r2SCAN+D3(BJ) run on RbHS (space group R3m), (11-20) surface, 7.7 Å film finished: surface ionization energy = 4.75 eV
HSE06 hybrid DFT run on Be₃ZnTe₄(110) slab (space group P4̄3m, cubic), Be₂Te₂ termination above ZnBeTe₂, from the bulk band edges finished: surface ionization energy = 5.70 eV
HSE06 hybrid DFT run on C₁₄H₁₆Ag₂F₆N₆O₈S₂(100) slab (space group C2/m, monoclinic), 2 H termination above 2 C and ON₂, from the bulk band edges finished: surface ionization energy = 5.00 eV
HSE06+D3 run on Bi₂Sb₄SeTe₈ (space group Cm, monoclinic), freestanding sheet, thickness 1 layer (remark: doubtful) finished: surface ionization energy = 5.32 eV
r2SCAN+rVV10 run on Cs3AsS4 (space group Pnma), (010) surface finished: surface ionization energy = 3.98 eV
GAM run on Al2CO (space group I-42d), (110) surface, 7.8 Å film finished: surface ionization energy = 4.86 eV
r2SCAN meta-GGA run on MnAs₂O₆(101̄2) slab (space group P3̄1m, trigonal) finished: surface ionization energy = 5.71 eV
HSE06 hybrid DFT run on Nb₂Mg₂O₇(010) slab (space group C2/m, monoclinic), MgO₂ termination above Nb₂O₃, from the bulk band edges finished: surface ionization energy = 8.19 eV